r2SCAN+rVV10 gives the ZnRhCa(110) surface [No. 62] (t_film = 11.1 Å) a work function of 3.34 eV.
r2SCAN+rVV10 predicts that Pu2NaCl6 [No. 136] has an electron effective mass for density of states calculations of 13 m₀, an effective conduction band density of states (300 K) of 1.2e+21 per cm³, an energy difference from the first conduction band to the next with the same spin of 0.00 eV, a separation between the spin-up and spin-down conduction band minima of 1.68 eV, a m*_DOS,h of 20 m₀ and a 300 K effective density of valence-band states N_V of 2.2e+21 per cm³.